Computed values

Compound  Space group  Method  Remark  Result  experiment
Mo3WN8  P-6m2  DFT (r2SCAN)  -  crystallographic density D_x 8.532 g/cm^3; ⟨d_NN⟩ 1.627 angstrom; unit-cell edge length a 5.815 angstrom; cell length c 3.879 angstrom; mean separation ⟨d⟩ between molybdenum and its 6 closest neighbors 2.091 angstrom; mean separation ⟨d⟩ between tungsten and its 6 closest neighbors 2.077 angstrom  -
amorphous (Nb2O5)0.242(SiO2)0.46(GeO2)0.298  -  r2SCAN+rVV10  a learned potential made the glass; the cells have voids  mass density ρ_m 3.24 g/cm^3  -
Cu9S5  R-3m, rhombohedral  r2SCAN+rVV10  -  crystallographic density D_x 5.99 g/cm^3; decomposition energy (negative if stable) 71 meV per atom; E_coh 3.92 eV per atom; density of states at the Fermi energy 0.33 per eV per atom  Cu9S5 (digenite, Fm-3m): density = 5.6 g/cm³
NaScSe2  P63/mmc, hexagonal  DFT-PBEsol  -  crystallographic density D_x 4.124 g/cm^3; ⟨d_NN⟩ 2.773 angstrom; unit-cell edge length a 3.877 angstrom; cell length c 13.97 angstrom; average of the 6 shortest interatomic distances from the Se site 2.845 angstrom  -
Cd2Zn4SOTe4  C2  DFT (r2SCAN)  -  crystallographic density D_x 5.688 g/cm^3; ⟨d_NN⟩ 2.407 angstrom; unit-cell edge length a 5.940 angstrom; length of lattice vector b 17.31 angstrom; cell length c 5.935 angstrom; ∠(a, c) of the conventional cell 91.14 deg  -
ZrV2O5  Pmc21, orthorhombic  r2SCAN+U  -  crystallographic density D_x 5.58 g/cm^3  -
CaCrSb  P4/nmm, tetragonal  r2SCAN+rVV10  -  crystallographic density D_x 4.84 g/cm^3; decomposition energy (negative if stable) 38 meV per atom; E_coh 3.61 eV per atom  -
Mn3Co4Ge6  Cmm2  DFT (r2SCAN)  -  crystallographic density D_x 8.06 g/cm^3  -
AgMo(PO4)F2  Cmcm  r2SCAN+rVV10  -  crystallographic density D_x 4.30 g/cm^3; decomposition energy (negative if stable) 114 meV per atom; E_coh 4.92 eV per atom  -
MgIn5  Cmmm, orthorhombic  DFT (r2SCAN)  elastically unstable  crystallographic density D_x 6.63 g/cm^3  -
BaAs2H8  C2/m  r2SCAN+D3(BJ)  -  crystallographic density D_x 2.969 g/cm^3; ⟨d_NN⟩ 1.780 angstrom; unit-cell edge length a 11.98 angstrom; length of lattice vector b 4.335 angstrom; cell length c 6.900 angstrom; ∠(a, c) of the conventional cell 112.8 deg  -
amorphous Si0.68Ca0.32O1.16N0.347  -  r2SCAN+rVV10  a learned potential made the glass  mass density ρ_m 2.74 g/cm^3  -
Cr2B  Fddd  DFT (r2SCAN)  -  crystallographic density D_x 6.74 g/cm^3; decomposition energy (negative if stable) 58 meV per atom; E_coh 4.61 eV per atom; density of states at the Fermi energy 0.45 per eV per atom  density = 6.53 g/cm³ (orthorhombic, calculated from lattice constants)
Tb3O4F  C2/m, monoclinic  DFT (r2SCAN)  -  crystallographic density D_x 8.50 g/cm^3; decomposition energy (negative if stable) 36 meV per atom  -
K4AuI2Cl  Imma, orthorhombic  hybrid DFT (HSE06)  -  crystallographic density D_x 3.273 g/cm^3; ⟨d_NN⟩ 3.374 angstrom; unit-cell edge length a 9.720 angstrom; length of lattice vector b 9.747 angstrom; cell length c 13.77 angstrom  -
PbCdI4  P21/c, monoclinic  r2SCAN+rVV10  -  crystallographic density D_x 5.48 g/cm^3; decomposition energy (negative if stable) 36 meV per atom; E_coh 2.39 eV per atom  -
CuBi  Pmma, orthorhombic  optB86b-vdW  -  crystallographic density D_x 10.41 g/cm^3; density of states at the Fermi energy 0.34 per eV per atom  -
MoFe3Au3ZnSn  Immm  DFT (r2SCAN)  -  crystallographic density D_x 11.96 g/cm^3; decomposition energy (negative if stable) 66 meV per atom; E_coh 3.87 eV per atom; density of states at the Fermi energy 0.43 per eV per atom  -
Sc8FeCu2  C2/m, monoclinic  DFT (r2SCAN)  -  crystallographic density D_x 4.10 g/cm^3; decomposition energy (negative if stable) 26 meV per atom; E_coh 4.17 eV per atom; density of states at the Fermi energy 0.39 per eV per atom  -
NbV4CrAu2  P-4m2  DFT (r2SCAN)  -  crystallographic density D_x 10.13 g/cm^3; decomposition energy (negative if stable) 60 meV per atom; E_coh 4.49 eV per atom; density of states at the Fermi energy 0.74 per eV per atom  -
ZrRuP2  P63/mmc, hexagonal  r2SCAN+rVV10  -  crystallographic density D_x 6.46 g/cm^3; decomposition energy (negative if stable) 283 meV per atom; E_coh 5.78 eV per atom; density of states at the Fermi energy 0.66 per eV per atom  -
ZnPb2SnS4  C2/m, monoclinic  DFT-PBEsol  -  crystallographic density D_x 6.659 g/cm^3; ⟨d_NN⟩ 2.650 angstrom; unit-cell edge length a 13.29 angstrom; length of lattice vector b 4.007 angstrom; cell length c 6.929 angstrom; ∠(a, c) of the conventional cell 100.8 deg  -
barium metasilicate  P212121, orthorhombic  DFT (r2SCAN)  -  crystallographic density D_x 4.41 g/cm^3; decomposition energy (negative if stable) 15 meV per atom; E_coh 6.25 eV per atom  density = 4.399 g/cm³ (orthorhombic, 298 K)
ScGaSb2  P2/m  r2SCAN+rVV10  -  crystallographic density D_x 5.58 g/cm^3; E_coh 3.67 eV per atom; density of states at the Fermi energy 0.241 per eV per atom  -